DFT results

Zr2MoSi2 [P4/mbm, tetragonal] was studied in r2SCAN, where its cell volume (10 atoms) equals 171.3 Å³.

MgPt2In [P4/mmm, tetragonal] was studied in vdW-DF-cx, where its unit cell volume equals 66.69 Å³, its number of formula units Z equals 1 and its volume per atom equals 16.67 Å³.

Li3Co2H9 [P-3m1, trigonal] was studied in r2SCAN, where its volume of the unit cell equals 96.46 Å³ and its number of formula units Z equals 1.

Within AM05, TaPd6Al [P4/mmm, tetragonal] is found to have a cell volume (Z = 1) of 116.3 Å³.